Computed values

Task: estimate the DFT (r2SCAN) result for Ba3In2WO9 (space group P-3m1).
Answer: hole mass (in the ab plane) 2.0 m_e

Q: What does DFT (r2SCAN) give for CsZr2(PO4)3 (space group R-3c)?
A: The rms displacement along one axis at 298 K (Cs) is 0.146 Å, the rms displacement along one axis at 298 K (Zr) is 0.065 Å, the rms displacement along one axis at 298 K (P) is 0.070 Å and the rms displacement along one axis at 298 K (O) is 0.105 Å.

Task: estimate the r2SCAN+U result for CaMn2Si4O12 (space group P1, triclinic).
Answer: electrons per atom (filled shells, Mn 3d) 4.9, band centre from the valence band top (filled shells, Mn 3d) -3.92 eV, electrons per atom (filled shells, Si 3p) 0.9, band centre from the valence band top (filled shells, Si 3p) -5.72 eV, electrons per atom (filled shells, O 2p) 5.2 and band centre from the valence band top (filled shells, O 2p) -3.98 eV

Task: estimate the DFT (r2SCAN) result for La6MgCo2 (space group Immm, orthorhombic).
Answer: net magnetic moment 0.00 μB per atom

Q: What does DFT (r2SCAN) give for RbMnRu2O8 (space group P-1, triclinic)?
A: The energy above hull is 147 meV/atom, the cohesive energy is 4.54 eV/atom and the density is 4.12 g/cm³.

Task: estimate the r2SCAN+rVV10 result for Ir(100) (Fm-3m)/NbFeSb(100) (F-43m).
Answer: shortest distance across 2.46 Å and interface dipole 1.93 eV

Q: What does r2SCAN+rVV10 give for the (100) surface of Hf6Zr3N (space group Cmc21)?
A: The surface energy is 2.10 J/m².

Q: What does r2SCAN+rVV10 give for ZnF2(100) (P42/mnm)/SrS(100) (Fm-3m)?
A: The work of separation is 0.602 J/m², the shortest distance across is 2.36 Å and the interface dipole is 2.09 eV.

Q: What does DFT (r2SCAN) give for the (010) surface plane of SrSn (space group Cmcm, orthorhombic) (terminated by Sr over Sn)?
A: The outer atoms move out from slab middle (Sr) is -0.11 Å.

Task: estimate the DFT (r2SCAN) result for ordered Hg0.25Zn0.75Se (space group R3m, rhombohedral) (remark: doubtful).
Answer: mean lattice thermal conductivity at 300 K 2.158 W/(m K), lattice thermal conductivity along the c axis at 300 K 0.769 W/(m K) and mean lattice thermal conductivity at 300 K with a single isotope of each element 2.226 W/(m K)

Task: estimate the r2SCAN+rVV10 result for CsCuHg2Si2Te6 (space group P-1, triclinic).
Answer: formation energy -0.27 eV per atom

Q: What does DFT (r2SCAN) give for TiTaFeRu (space group F-43m, cubic)?
A: The states at Fermi level with spin-orbit coupling is 0.44 per eV per atom and the cohesive energy with spin-orbit coupling is 6.11 eV/atom.

Q: What does DFT (r2SCAN) give for VMnNi2 (space group P4/mmm, tetragonal)?
A: The log moment slope with log volume is 1.30 and the hydrostatic bulk modulus is 167 GPa.

Q: What does r2SCANh give for Fe6AlMoP8Se8 (space group P1, triclinic)?
A: The largest atomic moment is 1.27 μB and the magnetisation is 0.03 T.

Q: What does r2SCAN with spin–orbit coupling give for Ac(OH)2Br (space group P21/m, monoclinic)?
A: The valence spin splitting is 0.00 meV, the valence spin splitting coefficient α is 0.00 eV Å, the conduction spin splitting is 0.00 meV and the conduction spin splitting coefficient α is 0.00 eV Å.

Q: What does DFT (r2SCAN) give for 3R-AgRhO2 (T = 600 K)?
A: The lattice thermal conductivity (a) is 30 W/(m K), the lattice thermal conductivity (b) is 30 W/(m K) and the lattice thermal conductivity (c) is 16 W/(m K).